Simulation summary

Calculations on LaMg2PtGe (space group I4mm, no. 107) with r2SCAN yield a CIELAB lightness L* of 80, a CIE a* of 5, a CIE b* of 4 and a metric chroma C*_ab of 6.